First-principles data

* KNaS (space group No. 62), N dopant on a S site (N$_{\mathrm{S}}$): r2SCAN with HSE06 band edges emission bandwidth at 300 K for hole capture by a center of charge -1 0.44 eV
* bismuthinite (bismuth(III) sulfide) (space group No. 62), N dopant on a S site (N$_{\mathrm{S}}$), site 4c at 0.21 0.25 0.31: r2SCAN+rVV10 with HSE06 band edges PL FWHM (300 K, electron capture, initial charge 0) 0.42 eV
* quicklime, native O interstitial (O$_{\mathrm{i}}$): r2SCAN with HSE06 band edges emission bandwidth at 300 K for hole capture by a center of charge -2 0.65 eV
* Rb$_2$K$_2$OI$_2$ (space group No. 139), O monovacancy (V$_{\mathrm{O}}$): r2SCAN+rVV10 with HSE06 band edges (remark: further charges may be stable) PL FWHM (300 K, electron capture, initial charge +2) 0.38 eV